Computed values

We ran SevenNet-l3i5 (machine-learned potential) on CdF<sub>6</sub>Rh (R-3) and found that its unit cell volume (hexagonal axes) is 352.6 Å³ and its number of formula units Z is 3.
When 2H-CuGaO2 (P63/mmc) is calculated with PET-OMat-S (machine-learned potential), the conventional cell volume is 91.07 Å³ and the number of atoms in the cell is 8.